DFT results

rhombohedral SiGe3 (space group R3m, no. 160) by Tersoff (force field) => volume of the unit cell (hexagonal axes) 526.5 Å³, number of formula units Z 6
monoclinic InGa3As3N (space group Pm, no. 6) by r2SCAN => volume of the unit cell 165.5 Å³, number of atoms in the cell 8